Simulation summary

Task: estimate the RPBE result for the (111) surface of PtGaGe (F-43m).
Answer: energy of adsorption of CH3 (GGA-RPBE) 0.62 eV